Ga5AlN6 (space group Cm); PBEsol; unit cell volume (Z = 2): 269.0 Å³
SmCo2Sn4 (space group Cmcm); PBE; unit cell volume: 581.0 Å³; number of formula units Z: 4
molybdenum trisulfide (space group Imma); PET-MAD-S 1.6 (machine-learned potential); unit cell volume (16 atoms): 304.3 Å³; volume per atom: 19.02 Å³
Hf6CN (space group P312); rMS-RPBEl; unit cell volume (Z = 1): 141.2 Å³